First-principles data

When Mn5Ga2O8 in I-42m is calculated with r²SCAN+U, by a search for non-collinear orders, the total magnetic moment allowing for noncollinear order is 1.91 μB per formula unit.